Computed values

| Compound | Space group | Method | Result |
|---|---|---|---|
| cubic Zr-Pd-Au-Ga compound ZrPdAuGa | F-43m | r2SCAN | mean Bader charge (Zr) 1.76 e; mean Bader charge (Pd) -0.88 e; mean Bader charge (Au) -1.14 e; mean Bader charge (Ga) 0.26 e |
| orthorhombic FrYHgSe3 (francium yttrium mercury selenide) | Cmcm | r2SCAN+rVV10 | mean Bader charge (Fr) 0.82 e; mean Bader charge (Y) 1.98 e; mean Bader charge (Hg) 0.23 e; mean Bader charge (Se) -1.01 e |
| DyNbO4 | I41/a | r2SCAN | mean Bader charge (Dy) 2.27 e; mean Bader charge (Nb) 2.79 e; mean Bader charge (O) -1.27 e |
| CaPd3Ge | P4mm | r2SCAN | mean Bader charge (Ca) 1.45 e; mean Bader charge (Pd) -0.55 e; mean Bader charge (Ge) 0.19 e |
| orthorhombic Na3CrN3 (sodium chromium nitride) | Cmc2_1 | r2SCAN | mean Bader charge (Na) 0.85 e; mean Bader charge (Cr) 1.76 e; mean Bader charge (N) -1.44 e |
| tetragonal Pt5SiSb | P4/mmm | r2SCAN | mean Bader charge (Pt) -0.54 e; mean Bader charge (Si) 1.73 e; mean Bader charge (Sb) 0.97 e |
| tetragonal La-Zn-Ga compound LaZnGa3 | I4mm | r2SCAN | mean Bader charge (La) 1.47 e; mean Bader charge (Zn) -0.34 e; mean Bader charge (Ga) -0.38 e |
| Ca3Ge | Cmcm | r2SCAN | mean Bader charge (Ge) -2.76 e |
| hexagonal Mg-Ga-Al compound MgGa4Al | P6/mmm | r2SCAN | mean Bader charge (Mg) 1.58 e; mean Bader charge (Ga) -0.48 e; mean Bader charge (Al) 0.34 e |
| cubic Cs4LiMn3Br12 (cesium lithium manganese bromide) | Im-3m | r2SCAN+U+rVV10 | mean Bader charge (Cs) 0.85 e; mean Bader charge (Li) 0.92 e; mean Bader charge (Mn) 1.39 e; mean Bader charge (Br) -0.71 e |
| cubic ordered In0.75Ga0.25P | P-43m | r2SCAN | mean Bader charge (In) 0.96 e; mean Bader charge (Ga) 0.93 e; mean Bader charge (P) -0.95 e |
| monoclinic BaPd2Se4 (barium palladium selenide) | P2_1/m | r2SCAN+rVV10 | mean Bader charge (Ba) 1.48 e; mean Bader charge (Pd) 0.15 e; mean Bader charge (Se) -0.45 e |
| EuZn5 | P6/mmm | r2SCAN | mean Bader charge (Eu) 1.26 e; mean Bader charge (Zn) -0.25 e |
| rhombohedral CdMn2SnO6 (cadmium manganese tin oxide) | R3 | r2SCAN+U | mean Bader charge (Cd) 1.34 e; mean Bader charge (Mn) 1.79 e; mean Bader charge (Sn) 2.52 e; mean Bader charge (O) -1.24 e |
| orthorhombic C4H4N4O2 | Pccn | r2SCAN+rVV10 | mean Bader charge (C) 0.82 e; mean Bader charge (H) 0.33 e; mean Bader charge (O) -0.51 e; mean Bader charge (N) -0.89 e |
| orthorhombic Sc-Ir-Cu compound Sc3IrCu | Cmcm | r2SCAN | mean Bader charge (Sc) 1.33 e; mean Bader charge (Ir) -2.69 e; mean Bader charge (Cu) -1.30 e |